First-principles data

According to r²SCAN, the lanthanum aluminum germanide La$_{2}$Al$_{3}$Ge$_{2}$ (space group #12) has a volume per atom of 22 Å^3/atom.
According to r2SCAN+U, the cesium calcium uranium oxide Cs$_{2}$CaU$_{2}$O$_{7}$ (space group #139) has a modulus of the U atomic spin moment with SO coupling of 0.80 Bohr magnetons.
At the LDA level, the intermetallic Ca$_{3}$Ag$_{2}$Zn (101) surface (space group #123) (6.9 Å thick film) shows an E$_{vac}$ − E$_{F}$ of 2.5 eV.
At the strained cells' stresses (r2SCAN+rVV10) level, Sr$_{3}$Ge$_{2}$O$_{7}$ (space group #139) shows a P-wave modulus M as provided to AMSET of 288 GPa.
At the HSE06 level, the rubidium strontium neptunium oxide RbSr$_{2}$NpO$_{6}$ (space group #14) shows a theoretical minimum direct band gap of 3.22 eV, a theoretical band gap with SOC of 2.80 eV and a theoretical smallest direct gap including spin–orbit coupling (SOC) of 2.82 eV.
At the r²SCAN level, intermetallic HfAuGa$_{2}$ (space group #123) shows a magnitude of C$_{Q}$(Ga) of 38.0 MHz and a frequency of the uppermost Ga NQR line of 19.0 MHz.
According to r²SCAN, NiCrTe3 (space group R-3) has a formation energy from the elements of -0.2 eV per atom.
According to HSE06+SOC, free carriers (electrons) in CuAu-ordered In$_{0.5}$Ga$_{0.5}$P (space group #115) has a thermoelectric power (TEP) at 300 K with doping of 1e+18 per cubic centimetre of -226 μV K⁻¹, a thermoelectric power (TEP) at 300 K with doping of 1e+19 per cubic centimetre of -89 μV K⁻¹ and a thermoelectric power (TEP) at 300 K with doping of 1e+20 per cubic centimetre of -57 μV K⁻¹.
According to r²SCAN, intermetallic ScMo$_{2}$Fe$_{9}$ (space group #166) has an elastic shear modulus of 93.2 GPa, an elastic modulus of 236 GPa, a Poisson's coefficient ν of 0.26, a calculated density of 7.73 g/cm3, a bulk modulus of 167 GPa and a universal anisotropy of 0.08.
According to r²SCAN, intermetallic Pu$_{2}$Ir$_{3}$Zn (space group #166) has a density of states at the Fermi energy including spin-orbit interaction of 1.21 per eV per atom.
At the r²SCAN level, intermetallic Ca$_{3}$Pt$_{3}$Zn (space group #63) shows a free-carrier plasma energy without interband screening of 3.73 eV, an unscreened plasma energy (minimum over polarisation directions) of 3.33 eV, a lowest volume plasmon energy E$_{p}$ of 10.65 eV, a Q$_{LSP}$ (−ε′/ε″) at 633 nm of 0.23, an opaque-surface solar absorptance α$_{sol}$ of 44 % and a luminous transmittance of a 10 nm thick film of 42 %.
According to r²SCAN, the magnesium indium tantalum oxide Mg$_{2}$InTaO$_{6}$ (space group #146) has an elastic constant C$_{11}$ of 302 GPa, an elastic constant C$_{12}$ of 127 GPa, an elastic constant C$_{13}$ of 101 GPa, an elastic constant C$_{33}$ of 274 GPa, an elastic constant C$_{44}$ of 83.2 GPa and an elastic constant C$_{14}$ of 9.9 GPa.
At the r2SCAN+U level, the cesium calcium plutonium oxide Cs$_{2}$CaPu$_{3}$O$_{12}$ (space group #2) shows an E$_{VBM}$ − E$_{VBM}$(opposite spin) of 0.39 eV and a fully spin-polarised energy range at the bottom of the conduction band of 0.13 eV.
According to MACE-MPA-0 (machine-learned potential), intermetallic Zr$_{4}$PtCu (space group #65) has an isotropic shear modulus μ (Hill approximation) of 54.54 GPa, a VRH Young's modulus of 145.2 GPa, a Voigt-Reuss-Hill Poisson ratio ν$_{VRH}$ of 0.331, a longitudinal wave velocity of the polycrystalline aggregate of 4.976 km s⁻¹, a speed of sound (shear waves, polycrystal) of 2.498 km s⁻¹ and an elastic Debye temperature θ$_{D}$ of 308.6 K.
At the r2SCAN+rVV10 level, a-ZrO$_{2}$–SiO$_{2}$ (70 mol% ZrO$_{2}$, 30 mol% SiO$_{2}$) (remark: a learned potential made the glass) shows an electronic contribution to the dielectric constant of 3.87 and a static dielectric constant ε$_{0}$ of 15.8.
According to r²SCAN, the nickel tantalum sulfide Ni$_{2}$Ta$_{9}$S$_{6}$ (space group #189) has a volume-normalised absorption cross-section of a small spherical particle in water over 400–700 nm of 14 μm²/μm³ and a volume-normalised absorption cross-section of a small spherical particle in water over 700–1350 nm of 4.3 μm²/μm³.